First-principles data

We ran r²SCAN+SOC on Sr3C3Te [P-6m2] and found that its VB spin splitting is 0.00 meV, its conduction-band spin splitting Δ_c is 0.00 meV and its SOC-induced spin-splitting parameter α (conduction band) is 0.05 eV Å.
We ran r²SCAN+rVV10 on C10H14Cl4CoN4 [C2/c] and found that its magnetization is 0.093 T.
We ran PET-MAD-S 1.6 (machine-learned potential) on Pt3Cu5 [Cmmm, orthorhombic] and found that its isotropic shear modulus μ (Hill approximation) is 64.89 GPa, its Young's modulus (Voigt–Reuss–Hill average) is 173.3 GPa, its Poisson's ratio ν_H in the Hill approximation is 0.336, its aggregate compressional wave velocity V_P is 4.285 km/s, its transverse wave speed c_T in a polycrystalline solid is 2.131 km/s and its θ_D from the mean sound velocity is 301.9 K.
When Hf3Te2SeH3I3 [Cm, monoclinic] is calculated with rVV10, the bulk elastic modulus is 38 GPa.
We ran r²SCAN with HSE06 band edges on a vacant vanadium site in Ag2VO2(AsO4) [P-1, triclinic] (at the chemical potential limit most favorable to the defect) and found that its formation energy (E_F = E_g/2) is 4.17 eV.
When MnV3(PO4)4 [Pm, monoclinic] is calculated with r²SCAN+U, the electron effective mass m* is 6.20 m₀.
We ran HSE06+SOC on p-type conduction in La5GaSe8 [I-4, tetragonal] and found that its peak τ-scaled power factor σS²/τ at 300 K is 9.7 ×10¹⁰ W/(m K² s), its peak τ-scaled power factor σS²/τ at 600 K is 20 ×10¹⁰ W/(m K² s) and its peak τ-scaled power factor σS²/τ at 900 K is 25 ×10¹⁰ W/(m K² s).
We ran r²SCAN+rVV10 on RbDyGe2I8 [P-1, triclinic] (remark: 4f levels left out) and found that its energy above the hull (EAH) is 84 meV atom⁻¹ and its density is 4.82 g/cm^3.